orthorhombic SiS2 (Ibam) by LAK -> volume of the unit cell (12 atoms) 302.5 Å³